Simulation summary

orthorhombic BeSiN$_{2}$; QSGW; minimum vertical gap E$_{g}$,dir in qsGW 8.48 eV